First-principles data

r2SCAN meta-GGA gives Cu₅Fe in Cmmm (remark: doubtful: two programs disagree under PBEsol) a mass density of 8.861 g cm⁻³, an a-axis lattice constant of 3.601 Å, a cell length b of 10.98 Å and an average Cu-site bond length (12 nearest neighbors) of 2.545 Å.

HSE06+D3(BJ) gives ordered In₀.₅Ga₀.₅At₃ in C2 a cell volume per atom of 38 Å^3/atom.

r2SCAN meta-GGA gives Tl₂PbP₂O₇ in R32 a cell volume per atom of 17 Å^3/atom.

HSE06 hybrid DFT predicts that GaBr₂I in P6₃/mmc (remark: doubtful: it relaxed to a cell whose proportions differ from the given one's by over 8%) has a cell volume per atom of 44 Å^3/atom.

r2SCAN+rVV10 predicts that PbYInCl₆ in P3̄1c has an average Bader volume per Pb atom of 24.5 Å³, an average Bader volume per Y atom of 14.0 Å³, an average Bader volume per In atom of 31.6 Å³ and an average Bader volume per Cl atom of 35.2 Å³.

r2SCAN+rVV10 gives C₆H₁₄AgClN₂O₄ in P2₁/m (remark: without LO-TO splitting) a top zone-centre optical mode of 3476 1/cm.

r2SCAN meta-GGA gives layered perovskite distrontium ruthenate(101) surface in I4/mmm (terminated by half a plane of O over Sr) an electron work function of 2.4 eV.

r2SCAN+D3(BJ) gives GaSF in P3m1 (at 1 GPa) a harmonic mean of the directional hole effective masses of 1.776 m_0.

r2SCAN meta-GGA gives the (10-10) surface of Th2NiP2 in P63/mmc (no spin) an electron work function of 3.5 eV.

r2SCAN meta-GGA gives Sr₂NiZn₃Ge₄ in P4̄m2 an unscreened Drude plasma frequency ħω_p of 4.92 eV, a lowest principal unscreened plasma frequency of 3.03 eV, a lowest bulk plasmon energy of 13.77 eV, a total solar absorptance of an opaque surface of 39 %, a fraction of daylight transmitted by a 10-nm-thick film of 31 % and a hyperbolic window width of 0.18 eV.

r2SCAN meta-GGA gives La₅Ga₂Bi in I4/mcm a ħω_p of 1.78 eV, a square root of the mean-square Fermi velocity of 2.37 ×10⁵ m/s, a ρλ of 39.0 ×10⁻¹⁶ Ω m², a lowest free-carrier plasma energy of 1.58 eV, a maximum plasma frequency of 2.13 eV and a figure of merit ρλ along the optimal transport axis of 28.5 ×10⁻¹⁶ Ω m².

r2SCAN with HSE06 band edges gives tungsten on the aluminum site in wurtzite aluminum nitride an E(0/-1) - E_VBM of 4.72 eV, an E_CBM - E(0/-1) of 0.88 eV, an E(-1/-2) - E_VBM of 5.55 eV and an E_CBM - E(-1/-2) of 0.05 eV.

r2SCAN meta-GGA gives AgCNTe in Pnnm (remark: without LO-TO splitting) a top zone-centre optical mode of 2208 1/cm.

r2SCAN meta-GGA gives BiAlO₃ in Pmc2₁ a specific heat cv at 298 K of 0.330 J g⁻¹ K⁻¹.

r2SCAN+rVV10 gives BaThTe4 in C2/m a shear modulus G of 22.6 GPa and a Young's modulus of 57 GPa.

r2SCAN+rVV10 with HSE06 band edges predicts that SrHCl(001) on a Ge(110) substrate, lattice match 3 has a valence band lineup (SrHCl measured from Ge) of -2.24 eV and a conduction band lineup (SrHCl measured from Ge) of 2.13 eV.

r2SCAN meta-GGA gives Mg₃Pd₂PtIn₃ in P6̄2m a palladium 4d occupation number per atom of 9.5, a centre of gravity of the occupied Pd 4d states with respect to the Fermi energy of -3.23 eV, a platinum 5d occupation number per atom of 9.3, a centre of gravity of the occupied Pt 5d states with respect to the Fermi energy of -3.49 eV, an indium 5s occupation number per atom of 1.3 and a centre of gravity of the occupied In 5s states with respect to the Fermi energy of -5.87 eV.

r2SCAN+rVV10 gives C₁₂H₁₂CdO₆ in C2/c an average Bader volume per Cd atom of 15.7 Å³, an average Bader volume per H atom of 4.7 Å³, an average Bader volume per C atom of 9.9 Å³ and an average Bader volume per O atom of 16.5 Å³.

r2SCAN meta-GGA predicts that ordered Ba₀.₅Sr₀.₅TiN₂ in P4mm has a specific heat cv at 298 K of 0.414 J g⁻¹ K⁻¹.

r2SCAN meta-GGA gives Ca₅LaPt₆ in Cmmm a principal EFG component Vzz at the La site of 1.50 ×10²¹ V/m², a magnitude of the La quadrupole coupling constant of 7.45 MHz and a frequency of the uppermost La NQR line of 1.59 MHz.

r2SCAN meta-GGA gives La2ZnAl2 in C2/m a B/G of 1.74, a longitudinal speed of sound of 4.25 km/s, a transverse sound velocity of 2.43 km/s, an average acoustic velocity of 2.70 km/s, a Debye temperature θD of 272 K and a κ_min of 0.58 W/m-K.

r2SCAN+rVV10 with HSE06 band edges gives Si₂N₂O(110) on a CaCO₃(101̄4) substrate a valence band lineup (Si₂N₂O measured from CaCO₃) of 1.18 eV and a conduction band lineup (Si₂N₂O measured from CaCO₃) of 0.70 eV.

r2SCAN+rVV10 predicts that a random alloy of MgZnTe (75.6% Mg) in F4̄3m has a cell volume per atom of 32 Å^3/atom.

MACE-MPA-0 (machine-learned potential) gives SrCa3Y2O6 in Cm an isotropic aggregate VS of 3.730 km/s and a Debye temperature from elastic constants of 497.8 K.